DFT results

[r²SCAN] monoclinic Pb6SSe2Te3 in C2/m: conventional cell volume = 757.0 Å³, number of atoms in the cell = 24, volume per atom = 31.54 Å³
[MS-B86bl] D022 vanadium trialuminide in I4/mmm: volume of the conventional unit cell = 118.1 Å³, number of atoms in the cell = 8
[HSE06+D3] monoclinic CsZnInAs2 in C2/m: unit-cell volume (20 atoms) = 535.2 Å³
[MACE-MPA-0+D3(BJ) (machine-learned potential)] rhombohedral BeZn4Se4Te in R3m: unit cell volume (hexagonal axes, 30 atoms) = 679.9 Å³
[r2SCAN+rVV10] monoclinic Gd3Bi2O8 in Cm: volume of the unit cell = 400.9 Å³, number of formula units Z = 2
[MACE-MPA-0 (machine-learned potential)] rhombohedral MnAl2TiO6 in R3 (remark: not the ground state): cell volume (hexagonal axes) = 297.9 Å³, number of atoms in the cell = 30, volume per atom = 9.931 Å³
[GGA-PBEsol] tetragonal V8Ir in I4/mmm: cell volume V = 233.3 Å³, number of atoms in the cell = 18
[MACE-MPA-0 (machine-learned potential)] Ba4Sr3MgSi4 in Pm: conventional cell volume = 402.9 Å³, number of atoms in the cell = 12
[r²SCAN] orthorhombic YTaC2 in Pmmn: volume of the unit cell (8 atoms) = 118.2 Å³
[r2SCAN+rVV10] triclinic LaVSe4 in P-1: cell volume V = 348.1 Å³, number of formula units Z = 2
[HSE] BAl2P3 in Immm: cell volume = 167.7 Å³, number of atoms in the cell = 12, volume per atom = 13.97 Å³
[r²SCAN] LiAlTe2 in I-42d: cell volume (Z = 4) = 482.6 Å³